Task: estimate the r2SCAN+U result for Co<sub>4</sub>Cu<sub>3</sub>TlO<sub>12</sub> in Im-3.
Answer: conventional cell volume (40 atoms) 358.0 Å³

Task: estimate the r2SCAN+U result for copper(II) gallate in I4<sub>1</sub>/amd.
Answer: conventional cell volume 285.9 Å³ and number of atoms in the cell 28

Task: estimate the SevenNet-0 (machine-learned potential) result for Sc5Bi4S in I4/mmm.
Answer: conventional cell volume (20 atoms) 515.4 Å³

Task: estimate the PET-MAD-S 1.6 (machine-learned potential) result for PdZnSc<sub>2</sub> in Fm-3m.
Answer: conventional cell volume 289.1 Å³, number of atoms in the cell 16 and volume per atom 18.07 Å³

Q: What does DFT-PBE give for HfTi2VSi4 in Pmmm?
A: The conventional cell volume (8 atoms) is 119.7 Å³ and the volume per atom is 14.96 Å³.

Task: estimate the r2SCAN+SOC result for GaZn<sub>2</sub>Hf in F222.
Answer: conventional cell volume (Z = 4) 264.8 Å³

Q: What does DFT-PBEsol give for Ti<sub>6</sub>SeS<sub>5</sub> in P-6m2?
A: The conventional cell volume is 175.6 Å³ and the number of formula units Z is 1.

Task: estimate the HSEsol result for SrPH in P2<sub>1</sub>/m.
Answer: conventional cell volume (6 atoms) 121.1 Å³